- AuCd-type PtNb: PET-OMat-S (machine-learned potential) cell volume (4 atoms) 66.31 Å³
- KCu6P2 (P4/mmm): r2SCAN meta-GGA cell volume V 146.7 Å³, number of formula units Z 1
- YNi2 (Fd-3m): HSEsol unit-cell volume (Z = 8) 350.0 Å³
- Au3CsSe2 (P-3m1): MACE-MPA-0+D3(BJ) (machine-learned potential) (remark: doubtful: it relaxed to a cell whose proportions differ from the given one's by over 8%) unit cell volume (Z = 1) 176.0 Å³, volume per atom 29.33 Å³
- RhW3 (Fm-3m): HSE06 hybrid DFT unit cell volume (Z = 4) 246.2 Å³
- lanthanum monosilicide (Cmcm): DFT (PBEsol) cell volume V 197.8 Å³, number of formula units Z 4
- Sn3GeSi2 (I-4m2): r2SCAN+rVV10 conventional cell volume 330.9 Å³, number of atoms in the cell 12
- AlCuAg2 (P3m1): DFT (PBEsol) cell volume (Z = 1) 60.14 Å³, volume per atom 15.03 Å³
- L12 Pt3Ni (Pm-3m): PET-OMat-S (machine-learned potential) unit-cell volume (Z = 1) 58.08 Å³, volume per atom 14.52 Å³
- ZnPb2SSe2 (I4mm): PET-OMAD-S (machine-learned potential) cell volume V (12 atoms) 293.3 Å³
- Pt2ScY (P4/mmm): PET-OMAD-S (machine-learned potential) unit cell volume 75.50 Å³, number of atoms in the cell 4, volume per atom 18.88 Å³
- Y2CaTe4 (R-3m): DFT (PBE) unit cell volume (hexagonal axes, 21 atoms) 750.3 Å³, volume per atom 35.73 Å³
- ordered GaP0.25Sb0.75 (P-43m): rMS-RPBEl volume of the unit cell 214.2 Å³, number of atoms in the cell 8, volume per atom 26.77 Å³
- Pt3Mo (P63/mmc): MACE-MPA-0 (machine-learned potential) cell volume V (8 atoms) 122.0 Å³
- InO (I4/mmm): SCAN cell volume 144.5 Å³, number of formula units Z 4
- BaSrTa2O7 (Immm): r2SCAN meta-GGA volume of the unit cell 635.4 Å³, number of atoms in the cell 44